BiSb4S8 [F-43m] was studied in r²SCAN+rVV10, where its unit cell volume equals 1456 Å³ and its number of atoms in the cell equals 52.

Al2LaSi2 [#164] was studied in r²SCAN, where its unit cell volume (5 atoms) equals 108.7 Å³.